Q: What does r2SCAN+rVV10 give for K2TlInSe4 (potassium thallium indium selenide) [I-4]?
A: The E_above_hull is 58 meV/atom, the cohesive energy of the solid is 3.11 eV per atom, the crystallographic density Dx is 4.62 g cm⁻³ and the ΔEf with SOC is -0.899 eV per atom.

Task: estimate the r2SCAN with independent particles and HSE06's gap, at long wavelengths result for Ca3(BO3)2 [R-3c] (gap: HSE06, wavelength: 589, thickness: 500).
Answer: index of refraction n(λ → ∞) at the independent-particle level 1.71 and IPA birefringence Δn(0) in the static limit 0.091

Task: estimate the r2SCAN+rVV10 with HSE06 band edges result for Cr incorporated on the Ge sublattice in K4GeSe4 [P-43n] (site at 0 0 0, multiplicity 2, Wyckoff letter a).
Answer: zero-phonon transition energy for hole capture by the q = -1 defect 2.46 eV, structural relaxation energy after a defect of charge -1 captures a hole 0.61 eV, average vibrational quantum for hole capture by a center of charge -1 23 meV, lower limit of the Huang-Rhys parameter for hole capture at q = -1 26.7 and vertical emission energy for radiative hole capture by the -1 state 1.85 eV

Task: estimate the DFT (r2SCAN) result for MgZnPdO4 (magnesium zinc palladium oxide) [Imma].
Answer: Fröhlich polaron coupling constant for holes 1.94, hole polaron binding energy 109 meV, m_pol (holes) 3.3 m₀ and average LO phonon energy 54 meV

Task: estimate the AM05 result for ScPb2TaO6 (scandium lead tantalum oxide) [Amm2].
Answer: formation enthalpy -2.43 eV per atom

Q: What does hybrid DFT (HSE06) give for Sr2CdUO6 [P21/c]?
A: The calculated band gap is 3.77 eV.

Task: estimate the DFT (PBEsol) result for Sc3Pd2GaSn3 [P-6] (on the lattice of Sc3Pd2Al3Ga).
Answer: calculated band gap 0.00 eV

Task: estimate the optB86b-vdW result for cubic Heusler GaMn3.
Answer: lowest zone-center optical phonon frequency (negative if imaginary) 126.4 1/cm

Q: What does DFT (r2SCAN) give for MgInVS4 [Imma]?
A: The volume is 20.9 Å³ per atom.

Task: estimate the DFT (r2SCAN) result for an isolated As impurity in ThSi2-type yttrium disilicide [I41/amd] (remark: it replaces Si; with a chemical potential of 0.0 eV for the replaced atom).
Answer: solution energy relative to the elemental solute 0.07 eV

Q: What does DFT (r2SCAN) give for the (001) surface of CaRu2GeP [I4mm] (ending in half a plane of Ca over P)?
A: The WF is 1.51 eV.

Task: estimate the AM05 result for Sr4ZnCuO6 (strontium zinc copper oxide) [C2/m] (remark: doubtful).
Answer: direction-averaged hole mass mh (harmonic mean) 2.203 m₀

Q: What does r2SCAN+U give for IrV3O9 (iridium vanadium oxide) [C2/c]?
A: The Bader partial charge averaged over Ir sites is 1.87 e, the Bader partial charge averaged over V sites is 2.29 e and the Bader partial charge averaged over O sites is -0.97 e.

Q: What does hybrid DFT (HSE06) give for a (010)-oriented β-dirubidium oxalate surface (outermost layer RbO, subsurface C, from the bulk band edges)?
A: The surface electron affinity χ is 1.34 eV.

Task: estimate the r2SCAN + SOC result for tripotassium arsenide (K3As) [P63/mmc] (remark: The undoped crystal's own electrons and holes change the coefficient by 10 μV/K or more up to 10¹⁹ per cm³ at 600 K and up to 10²⁰ at 900 K, and the second set's often at heavier doping and lower temperature too. Those values, of which some even have their sign reversed, hang on the gap, and on giving electrons and holes the same relaxation time. r2SCAN usually makes a gap too narrow. HSE06 gives these bands a gap of 0.71 eV; The holes are so heavy that they may hop rather than move in bands, which the calculation assumes).
Answer: intrinsic a-axis conductivity normalised by the relaxation time τ at 600 K 0.098 ×10¹⁸ per Ω m s, intrinsic a-axis conductivity normalised by the relaxation time τ at 900 K 0.80 ×10¹⁸ per Ω m s, ratio of c-axis electrical conductivity to relaxation time at 600 K without doping 0.13 ×10¹⁸ per Ω m s and ratio of c-axis electrical conductivity to relaxation time at 900 K without doping 1.1 ×10¹⁸ per Ω m s

Q: What does DFT (r2SCAN) give for Sc3CoNi2 intermetallic [P4/mmm]?
A: The magnetic moment per atom is 0.15 μ_B/atom.

Q: What does DFT (r2SCAN) give for Ru2FeSi [P4/mmm]?
A: The volume is 12.6 Å³ per atom.

Task: estimate the r2SCAN + SOC result for holes in SrGe2O5 [C2/c].
Answer: S at carrier concentration 1e+18 cm⁻³ and T = 300 K 718 μV K⁻¹, S at carrier concentration 1e+19 cm⁻³ and T = 300 K 520 μV K⁻¹, S at carrier concentration 1e+20 cm⁻³ and T = 300 K 324 μV K⁻¹ and S at carrier concentration 1e+21 cm⁻³ and T = 300 K 139 μV K⁻¹

Q: What does hybrid DFT (HSE06) give for C5H8O5N2 [P-1]?
A: The calculated band gap is 5.94 eV.

Q: What does DFT (r2SCAN) give for HoAsS [Pnma]?
A: The DOS at EF is 0.007 per eV per atom.

Task: estimate the DFT (r2SCAN) result for a Ca interstitial defect in melt-quenched amorphous SiN1.333 (site-averaged) (remark: the same calculation in HSE06 failed its lab check in oxides; a learned potential made the glass).
Answer: E(2+/+) - E_VBM 1.61 eV, E(+/0) - E_VBM 1.65 eV and E(2+/0) - E_VBM 1.63 eV

Q: What does DFT (r2SCAN) give for UNTe [P4/nmm]?
A: The plasma frequency ωp is 1.49 eV, the r.m.s. Fermi speed is 1.86 ×10⁵ m/s, the resistivity–mean free path product (ρλ) is 43.0 ×10⁻¹⁶ Ω m², the minimum plasma frequency is 0.94 eV, the highest plasma frequency ωp in any direction is 1.69 eV and the resistivity scaling figure of merit ρλ for the best axis is 32.9 ×10⁻¹⁶ Ω m².

Task: estimate the MACE-MPA-0 (machine-learned potential) result for InPdCu2Sn8 intermetallic [I4/mmm].
Answer: bulk modulus 58 GPa

Q: What does DFT (PBEsol) give for TlInSn2Bi2 intermetallic [Cm]?
A: The crystallographic density Dx is 9.521 g cm⁻³, the avg. NN distance rNN is 3.326 Å, the lattice parameter along the a axis is 11.77 Å, the b-axis lattice constant is 13.55 Å, the unit cell dimension c is 10.34 Å and the conventional-cell β is 124.5 deg.

Task: estimate the DFT (r2SCAN) result for Sr2ThZrN4 (strontium thorium zirconium nitride) [P2/m].
Answer: formation enthalpy -1.50 eV per atom

Q: What does r2SCAN+U give for Ni3OF5 [Pm]?
A: The number of 3d electrons per nickel atom in filled states is 8.1, the centroid of the occupied Ni 3d PDOS (E_VBM = 0) is -2.52 eV, the number of 2p electrons per oxygen atom in filled states is 4.8, the centroid of the occupied O 2p PDOS (E_VBM = 0) is -3.09 eV, the number of 2p electrons per fluorine atom in filled states is 5.7 and the centroid of the occupied F 2p PDOS (E_VBM = 0) is -3.95 eV.

Task: estimate the r2SCAN+rVV10 result for V3S2 (vanadium sulfide) [I4/mmm].
Answer: logarithmic volume derivative of the magnetic moment 2.05 and bulk modulus 46.3 GPa

Task: estimate the DFT (r2SCAN) result for Ca5AgIn4 intermetallic [P4/mmm].
Answer: unscreened free-carrier plasma energy ħω_p 5.71 eV, lowest unscreened intraband plasma energy over electric-field directions 5.14 eV, lowest plasmon energy 10.57 eV, plasmonic figure of merit −ε′/ε″ at 633 nm 0.91, solar absorptivity of the opaque material 31 % and visible light transmittance of a 10 nm film 42 %

Task: estimate the r2SCAN+U result for Mg2Ni3O8 (magnesium nickel oxide) [C2/m] (at a temperature of 300 K).
Answer: a-axis phonon thermal conductivity κph 18 W/(m·K), lattice thermal conductivity κl in the b direction 29 W/(m·K) and lattice thermal conductivity κl in the c direction 30 W/(m·K)

Q: What does hybrid DFT (HSE06) give for B3 magnesium selenide (biaxial ε∥ = +1.5%, (111) plane) (remark: without LO-TO splitting)?
A: The maximum zone-center phonon frequency (no LO-TO splitting) is 266 1/cm.

Q: What does r2SCAN with HSE06 band edges give for a Ba-on-Mg antisite defect in barium magnesium niobium oxide (Ba3MgNb2O9) [P-3m1]?
A: The E(2+/0) - E_VBM is 1.44 eV and the E_CBM - E(2+/0) is 2.83 eV.

Task: estimate the r2SCAN+rVV10 with HSE06 band edges result for Li on Sr's site in Sr2ZnBiP [P21/m] (site 2e at 0.19 0.25 0.39, in the growth that favours it most).
Answer: formation energy (EF = Eg/2) 1.07 eV